Calculated properties

Q: What does RPBE give for D88 pentatitanium trisilicide?
A: The cell volume is 253.3 Å³ and the number of formula units Z is 2.